Calculated properties

crystal, symmetry, theory, result
As2MgP2, P21/c, HSE, unit-cell volume 214.9 Å³; number of formula units Z 2
GeMgN2, P3m1, RPBE, cell volume (4 atoms) 51.65 Å³
MgOs2Ti, Cmmm, r²SCAN, unit cell volume (Z = 2) 118.6 Å³
Al4As5Ga, I-4m2, GFN1-xTB (tight binding), cell volume 442.7 Å³; number of formula units Z 2; volume per atom 22.14 Å³
In2SSe, R3m, DFT-LDA, unit cell volume (hexagonal axes) 319.5 Å³; number of formula units Z 3
inverse-Heusler FeSc2Si, -, r2SCAN+rVV10, volume of the conventional unit cell (Z = 4) 243.8 Å³; volume per atom 15.24 Å³
CaSb2F8, C2/m, r2SCAN+rVV10, volume of the unit cell 341.2 Å³; number of formula units Z 2; volume per atom 15.51 Å³
CsF3Sr, R-3c, vdW-DF-cx, "unit cell volume (hexagonal axes, 30 atoms) 642.1 Å³"